{"formula": "Er3Au", "sg": "Pnma", "xc": "DFT-r2SCAN", "remark": "4f moments left out", "magnetic moment [μB per formula unit]": 0.00}
{"formula": "KDyTiO4", "sg": "Pbcm", "xc": "DFT-r2SCAN", "remark": "4f moments left out", "net moment per formula unit [μB]": 0.00}